[r²SCAN+rVV10 with HSE06 band edges] monoclinic AsBi2Ca6P (space group P2_1/c), Ca vacancy defect, site 4e at 0.36 0.2 0.05: ZPL energy for electron capture by the -1 charge state = 0.85 eV, Franck–Condon relaxation energy on electron trapping by the -1 charge state = 0.36 eV, ⟨ħω⟩ (e⁻ capture, initial q = -1) = 18 meV, lower-bound Huang-Rhys factor for capture of an electron by the defect with charge -1 = 19.7, classical energy barrier to non-radiative electron capture by the defect in charge state -1 = 0.17 eV, peak emission energy Eem for electron capture at charge -1 (if radiative) = 0.49 eV
[r²SCAN with HSE06 band edges] β-O2Sb, substitutional C on the O site, site 8f at 0.19 0.45 0.68: ZPL energy for electron capture by the 0 charge state = 1.82 eV, Franck–Condon relaxation energy on electron trapping by the 0 charge state = 0.83 eV, ⟨ħω⟩ (e⁻ capture, initial q = 0) = 49 meV, lower-bound Huang-Rhys factor for capture of an electron by the defect with charge 0 = 17.1, classical energy barrier to non-radiative electron capture by the defect in charge state 0 = 0.30 eV, peak emission energy Eem for electron capture at charge 0 (if radiative) = 0.99 eV
[DFT-HSE06] chalcopyrite As2GeMg, As-on-Ge antisite: zero-phonon line for hole capture in charge state 0 = 1.14 eV, lattice relaxation energy for hole capture by the 0 charge state = 0.19 eV, average phonon energy for hole capture in charge state 0 = 25 meV, lower limit of the Huang-Rhys parameter for hole capture at q = 0 = 7.4, classical barrier ΔEb for non-radiative hole capture in the 0 charge state = 1.21 eV, emission peak energy for radiative hole capture in charge state 0 = 0.95 eV
[r²SCAN with HSE06 band edges] BaSnF6 (space group R-3), Nb on Sn's site: zero-phonon line for hole capture in charge state 0 = 5.68 eV, lattice relaxation energy for hole capture by the 0 charge state = 1.58 eV, average phonon energy for hole capture in charge state 0 = 60 meV, lower limit of the Huang-Rhys parameter for hole capture at q = 0 = 26.3, emission peak energy for radiative hole capture in charge state 0 = 4.10 eV
[r²SCAN+rVV10 with HSE06 band edges] trigonal MoSSe (space group P-3m1), substitutional Tm on the Mo site (remark: further charges may be stable): ZPL energy for electron capture by the 0 charge state = 1.01 eV, Franck–Condon relaxation energy on electron trapping by the 0 charge state = 0.03 eV, peak emission energy Eem for electron capture at charge 0 (if radiative) = 0.98 eV, FWHM at 300 K of the luminescence from electron capture by a centre of charge 0 = 0.10 eV
[r²SCAN with HSE06 band edges] triclinic GaLu5S9 (space group P-1), Ga vacancy defect (remark: further charges may be stable): ZPL energy for electron capture by the +1 charge state = 1.40 eV, Franck–Condon relaxation energy on electron trapping by the +1 charge state = 1.37 eV
[r²SCAN with HSE06 band edges] corundum-type Mg4Nb2O9, substitutional Cl on the O site, site 12g at 0.03 0.35 0.92: zero-phonon line for hole capture in charge state 0 = 4.19 eV
[r²SCAN with HSE06 band edges] monoclinic Bi2O2S3Sr2 (space group C2/m), substitutional N on the O site: ZPL energy for electron capture by the 0 charge state = 1.51 eV, Franck–Condon relaxation energy on electron trapping by the 0 charge state = 0.65 eV, ⟨ħω⟩ (e⁻ capture, initial q = 0) = 28 meV, lower-bound Huang-Rhys factor for capture of an electron by the defect with charge 0 = 23.3, classical energy barrier to non-radiative electron capture by the defect in charge state 0 = 0.29 eV, peak emission energy Eem for electron capture at charge 0 (if radiative) = 0.87 eV
[r²SCAN with HSE06 band edges] pre-perovskite PbTiO3 (space group I4/m), interstitial Ti (remark: further charges may be stable): zero-phonon line for hole capture in charge state +2 = 2.14 eV, lattice relaxation energy for hole capture by the +2 charge state = 0.45 eV, average phonon energy for hole capture in charge state +2 = 53 meV, lower limit of the Huang-Rhys parameter for hole capture at q = +2 = 8.5, classical barrier ΔEb for non-radiative hole capture in the +2 charge state = 1.58 eV, emission peak energy for radiative hole capture in charge state +2 = 1.69 eV
[r²SCAN+rVV10 with HSE06 band edges] hexagonal CdTe (space group P6_422), Te self-interstitial: ZPL energy for electron capture by the +2 charge state = 0.64 eV, Franck–Condon relaxation energy on electron trapping by the +2 charge state = 0.88 eV, ⟨ħω⟩ (e⁻ capture, initial q = +2) = 13 meV, lower-bound Huang-Rhys factor for capture of an electron by the defect with charge +2 = 66.9, classical energy barrier to non-radiative electron capture by the defect in charge state +2 = 0.02 eV
[r²SCAN+rVV10 with HSE06 band edges] Ba3S4I2 (space group C2/c), Te on I's site: ZPL energy for electron capture by the 0 charge state = 2.43 eV, Franck–Condon relaxation energy on electron trapping by the 0 charge state = 0.80 eV, ⟨ħω⟩ (e⁻ capture, initial q = 0) = 16 meV, lower-bound Huang-Rhys factor for capture of an electron by the defect with charge 0 = 49.3, classical energy barrier to non-radiative electron capture by the defect in charge state 0 = 0.82 eV, peak emission energy Eem for electron capture at charge 0 (if radiative) = 1.63 eV
[r²SCAN with HSE06 band edges] orthorhombic AlLaO3 (space group Cmcm), substitutional Sm on the La site, site 8e at 0.33 0 0: ZPL energy for electron capture by the +1 charge state = 5.19 eV, Franck–Condon relaxation energy on electron trapping by the +1 charge state = 1.35 eV, ⟨ħω⟩ (e⁻ capture, initial q = +1) = 52 meV, lower-bound Huang-Rhys factor for capture of an electron by the defect with charge +1 = 25.9, classical energy barrier to non-radiative electron capture by the defect in charge state +1 = 2.72 eV, peak emission energy Eem for electron capture at charge +1 (if radiative) = 3.84 eV
[r²SCAN with HSE06 band edges] cubic S3SeZn4 (space group P-43m), S-on-Zn antisite: zero-phonon line for hole capture in charge state -1 = 1.78 eV, lattice relaxation energy for hole capture by the -1 charge state = 1.22 eV, average phonon energy for hole capture in charge state -1 = 10 meV, lower limit of the Huang-Rhys parameter for hole capture at q = -1 = 120.9, classical barrier ΔEb for non-radiative hole capture in the -1 charge state = 0.06 eV
[r²SCAN with HSE06 band edges] HfO4Zr (space group Cmmm), substitutional C on the Zr site: ZPL energy for electron capture by the +4 charge state = 4.29 eV, Franck–Condon relaxation energy on electron trapping by the +4 charge state = 3.32 eV, ⟨ħω⟩ (e⁻ capture, initial q = +4) = 36 meV, lower-bound Huang-Rhys factor for capture of an electron by the defect with charge +4 = 92.4, classical energy barrier to non-radiative electron capture by the defect in charge state +4 = 0.07 eV
[r²SCAN with HSE06 band edges] orthorhombic Ba4MgN6Si2 (space group Fddd), Si vacancy defect: zero-phonon line for hole capture in charge state +1 = 1.71 eV, lattice relaxation energy for hole capture by the +1 charge state = 0.95 eV, emission peak energy for radiative hole capture in charge state +1 = 0.76 eV, emission FWHM at 300 K for hole capture in charge state +1 = 0.62 eV
[r²SCAN+rVV10 with HSE06 band edges] monoclinic Br2LaS2Sb (space group P2_1/c), substitutional N on the S site, site 4e at 0.16 0.67 0.8: ZPL energy for electron capture by the 0 charge state = 2.29 eV, Franck–Condon relaxation energy on electron trapping by the 0 charge state = 0.76 eV, ⟨ħω⟩ (e⁻ capture, initial q = 0) = 20 meV, classical energy barrier to non-radiative electron capture by the defect in charge state 0 = 0.78 eV, peak emission energy Eem for electron capture at charge 0 (if radiative) = 1.54 eV, FWHM at 300 K of the luminescence from electron capture by a centre of charge 0 = 0.48 eV